Simulation summary

Ba₂BrCINP in Pm, #6; GGA-PBEsol; formation energy -1.24 eV per atom
Ir2VGa in P4/mmm; r²SCAN; formation energy -0.55 eV per atom
Al₃C₃Cr₄Y₂ in C2/c, #15; r²SCAN; formation energy -0.35 eV per atom
Al₂N₄SiZn in I4̄, #82; r²SCAN; formation energy -1.26 eV per atom
InScSe₂ in R3m, #160; GGA-PBEsol; formation energy -1.17 eV per atom
Mg₂Mo₃Na₃O₈ in I2₁3, #199; r2SCAN+U; formation energy -2.13 eV per atom
As₃GaIn₂ in P4̄m2, #115; MS2 (remark: doubtful: it includes the strain energy of another functional's geometry); formation energy -0.24 eV per atom
Ag₂O₂Te in P2₁/c, #14; r2SCAN+rVV10; formation energy -0.62 eV per atom